Computed values

We ran r2SCAN + SOC on ZrMnGe (zirconium manganese germanide) [P4/nmm, tetragonal] and found that its Zr orbital moment for magnetization along the c axis is 0.001 μB.
When YScCo2Ge2 (yttrium scandium cobalt germanide) [P-3m1, trigonal] is calculated with r2SCAN + SOC, the μ_orb of Co (spins ∥ a) is 0.062 μB.
We ran r2SCAN + SOC on Cr2FeB2 (chromium iron boride) [Immm, orthorhombic] and found that its orbital magnetic moment of iron with spins along the b axis is 0.021 μB and its μ_orb of Fe (spins ∥ a) is 0.015 μB.
When CsVP2O7 [P2_1/c, monoclinic] is calculated with r2SCAN + SOC, the orbital magnetic moment of vanadium with spins along the b axis is -0.030 μB.
We ran r2SCAN + SOC on the Zr-Mo-Cr compound ZrMoCr4 [F-43m, cubic] and found that its Cr orbital moment for magnetization along the c axis is -0.018 μB and its μ_orb of Cr (spins ∥ a) is -0.016 μB.
We ran r2SCAN + SOC on ScMn3C (scandium manganese carbide) [Pm-3m, cubic] and found that its Sc orbital moment for magnetization along [1 −1 −1] is -0.003 μB and its Sc orbital moment for magnetization along [110] is 0.000 μB.
When the Y-Hf-Fe compound YHf3Fe8 [R3m, rhombohedral] is calculated with r2SCAN + SOC, the μ_orb of Y (spins ∥ a) is -0.005 μB.
When Y2FeCu [Amm2] is calculated with r2SCAN + SOC, the Cu orbital moment for magnetization along the c axis is 0.006 μB and the orbital magnetic moment of copper with spins along the b axis is 0.009 μB.
When VCrRh6 [P4/mmm] is calculated with r2SCAN + SOC, the V orbital moment for magnetization along the c axis is -0.008 μB and the μ_orb of V (spins ∥ a) is -0.011 μB.
When Hf4FeNi [I422] is calculated with r2SCAN + SOC, the Fe orbital moment for magnetization along the c axis is 0.028 μB and the Ni orbital moment for magnetization along the c axis is 0.025 μB.
When Ti4MnFe [P4/mmm] is calculated with r2SCAN + SOC, the Mn orbital moment for magnetization along the c axis is 0.000 μB and the μ_orb of Mn (spins ∥ a) is 0.004 μB.
We ran r2SCAN + SOC on CuMnSnS4 [Imma] and found that its Cu orbital moment for magnetization along the c axis is 0.012 μB and its μ_orb of Cu (spins ∥ a) is 0.008 μB.
When V2FeCo [P4/mmm] is calculated with r2SCAN + SOC, the V orbital moment for magnetization along the c axis is -0.008 μB, the Co orbital moment for magnetization along the c axis is 0.041 μB, the μ_orb of V (spins ∥ a) is -0.008 μB and the μ_orb of Co (spins ∥ a) is 0.039 μB.
We ran r2SCAN + SOC on the Zr-Fe-Co compound Zr2Fe3Co [R-3m, rhombohedral] and found that its Co orbital moment for magnetization along the c axis is 0.079 μB and its μ_orb of Co (spins ∥ a) is 0.070 μB.
We ran r2SCAN + SOC on V2MnNiIr2Al2 [P-4m2, tetragonal] and found that its V orbital moment for magnetization along the c axis is -0.001 μB and its μ_orb of V (spins ∥ a) is 0.003 μB.
We ran r2SCAN + SOC on PdVS2 (palladium vanadium sulfide) [R-3m, rhombohedral] and found that its μ_orb of Pd (spins ∥ a) is 0.003 μB and its μ_orb of V (spins ∥ a) is -0.008 μB.